Calculated properties

compound & space group & theory & result \\
\hline
Pd2Au7 & P-31m & r2SCAN meta-GGA & interband ε2 (0.5 eV) 13; interband ε2 (0.75 eV) 20; interband ε2 (1 eV) 16; interband ε2 (1.25 eV) 16; interband ε2 (1.5 eV) 16; interband ε2 (2 eV) 12 \\
Ag$_{3}$Au$_{4}$Zn$_{2}$ & C2/m, no. 12 & r2SCAN meta-GGA & interband ε2 (0.5 eV) 89; interband ε2 (0.75 eV) 53; interband ε2 (1 eV) 35; interband ε2 (1.25 eV) 15; interband ε2 (1.5 eV) 7.6; interband ε2 (2 eV) 4.0 \\
Hf$_{2}$RhGe$_{2}$ & P4/mbm, no. 127 & r2SCAN meta-GGA & interband ε2 (0.5 eV) 10; interband ε2 (0.75 eV) 24; interband ε2 (1 eV) 24; interband ε2 (1.25 eV) 24; interband ε2 (1.5 eV) 20; interband ε2 (2 eV) 18 \\
Ti$_{2}$RhSn & P4/mmm, no. 123 & r2SCAN meta-GGA & interband ε2 (3 eV) 15; interband ε2 (5 eV) 11 \\
InTiS$_{2}$ & C2/m, no. 12 & r2SCAN meta-GGA & interband ε2 (0.5 eV) 18; interband ε2 (0.75 eV) 25; interband ε2 (1 eV) 17; interband ε2 (1.25 eV) 15; interband ε2 (1.5 eV) 9.5; interband ε2 (2 eV) 11 \\
Li$_{2}$Pd$_{2}$Cd$_{2}$InSn & P-4m2, no. 115 & r2SCAN meta-GGA & interband ε2 (3 eV) 12; interband ε2 (5 eV) 4.9 \\
LaPtGa4 & Cmcm & r2SCAN meta-GGA & interband ε2 (0.5 eV) 69; interband ε2 (0.75 eV) 56; interband ε2 (1 eV) 44; interband ε2 (1.25 eV) 38; interband ε2 (1.5 eV) 32; interband ε2 (2 eV) 26 \\
Hf2TlC & P63/mmc & r2SCAN meta-GGA & interband ε2 (3 eV) 12; interband ε2 (5 eV) 9.0 \\